Computed values

Calculations on a neutral Pd vacancy (site 4 of 4) in La2ZrPd9 [P4/mmm] (24-atom cell) with vdW-DF-cx yield a density of states within about 0.4 eV of the Fermi level of 0.223 states/eV per atom.